formula, space group, theory, cell volume [Å³], number of formula units Z, volume per atom [Å³]
MgCdHF3, Cmcm, SevenNet-0 (machine-learned potential), 326.5, 4, 13.60